ordered ZnGe$_{0.5}$Si$_{0.5}$N$_2$ [Pc, no. 7] was studied in PET-OMat-S (machine-learned potential), where its cell volume (16 atoms) equals 178.2 Å³ and its volume per atom equals 11.14 Å³. Within vdW-DF3-opt1, SnRh$_{12}$Mo$_2$Ge [I4/mmm, no. 139] is found to have a cell volume of 454.1 Å³ and a number of formula units Z of 2. Within LDA, InAlSb$_2$ [P$\bar{4}$m2, no. 115] is found to have a cell volume of 122.4 Å³ and a number of formula units Z of 1. Mg2Ni4GeO8 [I4/mmm] was studied in r2SCAN+U, where its cell volume (30 atoms) equals 291.3 Å³. RbBrF$_6$ [R$\bar{3}$m, no. 166] was studied in r2SCAN+D3(BJ)-ATM, where its cell volume (hexagonal axes) equals 388.0 Å³ and its number of atoms in the cell equals 24. Within LDA, Ag$_2$ZnY$_3$ [P$\bar{3}$m1, no. 164] is found to have a cell volume of 129.0 Å³, a number of formula units Z of 1 and a volume per atom of 21.51 Å³. Be$_2$Mo$_6$C$_7$ [R$\bar{3}$m, no. 166] was studied in r2SCAN, where its cell volume (hexagonal axes) equals 430.2 Å³ and its number of formula units Z equals 3. Ga$_2$Ag$_2$ScSr [P$\bar{3}$m1, no. 164] was studied in HSE06, where its cell volume equals 135.0 Å³ and its number of formula units Z equals 1. Hf4Se3S5 [P3m1] was studied in PBE+D3(BJ), where its cell volume equals 271.1 Å³ and its number of atoms in the cell equals 12. Within PBE+D3(BJ), SnZrS4 [P-3m1] is found to have a cell volume of 265.7 Å³, a number of formula units Z of 2 and a volume per atom of 22.14 Å³. Within PBE, MgCuO2 (magnesium copper oxide) [No. 156] is found to have a cell volume (16 atoms) of 191.4 Å³ and a volume per atom of 11.96 Å³. NbMg$_3$O$_5$ [P$\bar{1}$, no. 2] was studied in r2SCAN, where its cell volume (Z = 4) equals 389.2 Å³. Sc$_3$LaI$_4$Br$_4$ [Cm, no. 8] was studied in HSE06+D3(BJ), where its cell volume (24 atoms) equals 712.6 Å³. FeGe16Si6O44(PO4) [P1] was studied in r2SCAN, where its cell volume (72 atoms) equals 959.0 Å³. Within MACE-MPA-0 (machine-learned potential), WMgSr$_2$O$_6$ [P4/mbm, no. 127] is found to have a cell volume (20 atoms) of 262.9 Å³. Within HSE06, RuLa$_2$P [Amm2, no. 38] is found to have a cell volume of 191.5 Å³ and a number of formula units Z of 2. Within r2SCAN, Al$_2$Cu$_2$PtPdTi$_2$ [P$\bar{4}$m2, no. 115] is found to have a cell volume of 114.1 Å³, a number of atoms in the cell of 8 and a volume per atom of 14.26 Å³. MgCdSTe [P3m1] was studied in HSE06, where its cell volume (4 atoms) equals 116.5 Å³. Within r2SCAN+U+rVV10, Cr2VO3(OH)3 [Pmn21] is found to have a cell volume of 190.1 Å³, a number of formula units Z of 2 and a volume per atom of 7.920 Å³. NiHfAs [R3m, no. 160] was studied in r2SCAN, where its cell volume (hexagonal axes) equals 564.5 Å³, its number of atoms in the cell equals 36 and its volume per atom equals 15.68 Å³. Within vdW-DF2, t-ZrO$_2$ is found to have a cell volume of 73.16 Å³ and a number of atoms in the cell of 6. Al$_3$GaSc$_2$N$_6$ [C2/m, no. 12] was studied in PBE, where its cell volume equals 236.4 Å³ and its number of formula units Z equals 2. PbSn2Se3 [Immm] was studied in LDA, where its cell volume (Z = 2) equals 313.1 Å³ and its volume per atom equals 26.09 Å³. Within PET-OMat-S (machine-learned potential), TlCs$_4$I$_5$ [I4, no. 79] is found to have a cell volume (20 atoms) of 1157 Å³. TiIr [Cmmm] was studied in r2SCAN+SOC, where its cell volume (8 atoms) equals 118.7 Å³ and its volume per atom equals 14.84 Å³. Within r2SCAN, ZnCd$_2$Mg$_2$Se$_5$ [Imm2, no. 44] is found to have a cell volume of 530.0 Å³ and a number of formula units Z of 2. Sb [Im-3m] was studied in PBEsol, where its cell volume (2 atoms) equals 51.70 Å³. Within r2SCAN, Cu2MgSiSe3S [Cm] is found to have a cell volume of 336.5 Å³ and a number of atoms in the cell of 16. FeNi21InSi6 [F-43m] was studied in PBE, where its cell volume equals 1383 Å³ and its number of formula units Z equals 4. Within PBEsol, HScO2 [Pa-3] is found to have a cell volume of 139.7 Å³ and a number of formula units Z of 4. GeSi$_5$ [P3m1, no. 156] was studied in optB88-vdW, where its cell volume equals 125.6 Å³, its number of atoms in the cell equals 6 and its volume per atom equals 20.94 Å³. Within r2SCAN, Mg$_3$Li$_2$Cl$_8$ [C2/m, no. 12] is found to have a cell volume of 551.2 Å³, a number of formula units Z of 2 and a volume per atom of 21.20 Å³.